First-principles data

Within r²SCAN+rVV10, Ga₂SiTe₅ (Cc, monoclinic) is found to have a cell volume (Z = 4) of 1011 Å³.
Within DFT-r2SCAN, NbZr₈ (I4/mmm, tetragonal) is found to have a volume of the conventional unit cell (18 atoms) of 403.9 Å³.
CsCl-type caesium bromide was studied in PET-OMat-S (machine-learned potential), where its unit cell volume (Z = 1) equals 84.83 Å³ and its volume per atom equals 42.41 Å³.
In₂GaN₃ (P3̄m1, trigonal) was studied in PET-OMAD-S+D3(BJ) (machine-learned potential), where its volume of the unit cell (6 atoms) equals 67.64 Å³.
Within DFT-r2SCAN, Al₂Cu₄Mg₃ (C2/m, monoclinic) is found to have a unit-cell volume (36 atoms) of 537.8 Å³.
Ba₂H₃NO₆ (P6̄2m, hexagonal) was studied in DFT-r2SCAN, where its cell volume (12 atoms) equals 158.9 Å³.
wurtzite LaN (P63mc) was studied in DFT-r2SCAN, where its unit-cell volume (4 atoms) equals 88.60 Å³.
Cu₂HN (R3m, rhombohedral) was studied in DFT-PBE, where its volume of the unit cell (hexagonal axes, Z = 3) equals 120.4 Å³.